DFT results

When monoclinic ordered LaZnAl0.75In0.25 in #6 is calculated with DFT (PBEsol), the volume is 22.8 Å³ per atom.